Simulation summary

According to r2SCAN+U, Mn3Ti3Sb2O16 (P1) has an electron effective mass of 2.30 m_e.
At the r2SCAN+rVV10 level, Al₂GeTe (I4̄2d) shows an electron effective mass of 0.38 m_e.
At the r2SCAN level, HgSnGeO5 (C2/c) shows an electron effective mass of 0.29 m_e.
At the r2SCAN+rVV10 level, TmDy₂Na₃Te₆ (C2/m) shows an electron effective mass of 0.45 m_e.
At the r2SCAN+rVV10 level, BeBaCl₄ (Pnna) shows an electron effective mass of 1.50 m_e.
According to LDA, Mg2HfO4 (C2/m) has an electron effective mass of 0.51 m_e.
According to PBEsol, ZrSi₂O₆ (C2/m) (remark: doubtful) has an electron effective mass of 1.94 m_e.
At the r2SCAN+rVV10 level, Cs₃RbSe₂O₆ (P3̄m1) shows an electron effective mass of 2.70 m_e.
At the vdW-DF3-opt1 level, vacancy-ordered double perovskite PtCs₂Cl₆ (Fm3̄m) (uniaxial strain ε = +1.6% along [110]) (remark: doubtful) shows an electron effective mass of 0.72 m_e.
At the r2SCAN+rVV10 level, SnCa₂SrSe₄ (P2/m) shows an electron effective mass of 0.37 m_e.
According to vdW-DF-cx, AlCs₃F₆ (I4/mmm) has an electron effective mass of 0.44 m_e.
At the r2SCAN+rVV10 level, Ca₃SbP (Pnma) shows an electron effective mass of 0.88 m_e.